Computed values

Pd2MgBa (#166) / r2SCAN / Im ε_inter at ħω = 0.5 eV: 61 / Im ε_inter at ħω = 0.75 eV: 23 / Im ε_inter at ħω = 1 eV: 16 / Im ε_inter at ħω = 1.25 eV: 13 / Im ε_inter at ħω = 1.5 eV: 7.4 / Im ε_inter at ħω = 2 eV: 8.1